cubic germanium telluride (110)/tribarium silicate (112) junction
functional: r2SCAN+rVV10 with HSE06 band edges
VBO (GeTe − Ba3SiO5): 0.789 eV
CBO (GeTe − Ba3SiO5): -3.87 eV

P4/ncc Sr3SiO5(101) on I-4 BPO4(100)
functional: r2SCAN+rVV10 with HSE06 band edges
VBO (Sr3SiO5 − BPO4): 2.93 eV
CBO (Sr3SiO5 − BPO4): -1.10 eV

I-42d MgGeAs2(100) on I-42d CdSnP2(100), fit 2
functional: r2SCAN+rVV10 with HSE06 band edges
remark: not checked against measurements
VBO (MgGeAs2 − CdSnP2): 0.04 eV
CBO (MgGeAs2 − CdSnP2): 0.35 eV

tungsten trioxide (001)/tin monoxide (001) junction
functional: r2SCAN+rVV10 with HSE06 band edges
VBO (WO3 − SnO): -2.00 eV
CBO (WO3 − SnO): -0.58 eV

SrCaSi(100)/barium hydride iodide (001) junction
functional: r2SCAN+rVV10 with HSE06 band edges
VBO (SrCaSi − BaHI): 3.35 eV
CBO (SrCaSi − BaHI): 0.699 eV

lanthanum indate (100)/silicon disulfide (010) junction
functional: r2SCAN+rVV10 with HSE06 band edges
VBO (LaInO3 − SiS2): 0.38 eV
CBO (LaInO3 − SiS2): 0.85 eV

yttrium borate (100)/radium fluoride (110) junction
functional: r2SCAN+rVV10 with HSE06 band edges
VBO (YBO3 − RaF2): 1.66 eV
CBO (YBO3 − RaF2): 0.97 eV

R-3c LaAlO3(0001) on R-3m LiRhO2(0001)
functional: r2SCAN+rVV10 with HSE06 band edges
VBO (LaAlO3 − LiRhO2): -1.73 eV
CBO (LaAlO3 − LiRhO2): 0.130 eV

Fm-3m K2Te(111) on R-3m Ba3As2O8(0001)
functional: r2SCAN+rVV10 with HSE06 band edges
VBO (K2Te − Ba3As2O8): 2.94 eV
CBO (K2Te − Ba3As2O8): -0.553 eV

scandium fluoride (100)/digallium pentatelluride (121) junction
functional: r2SCAN+rVV10 with HSE06 band edges
VBO (ScF3 − Ga2Te5): -5.69 eV
CBO (ScF3 − Ga2Te5): 1.60 eV

zinc pyrovanadate (110)/boron subphosphide (10-11) junction
functional: r2SCAN+rVV10 with HSE06 band edges
VBO (Zn2V2O7 − B6P): -1.43 eV
CBO (Zn2V2O7 − B6P): -1.18 eV

BST50(100) [perovskite (110)]/aluminum phosphide (110) junction
functional: r2SCAN+rVV10 with HSE06 band edges
VBO (BaSrTi2O6 − AlP): -2.71 eV
CBO (BaSrTi2O6 − AlP): -1.67 eV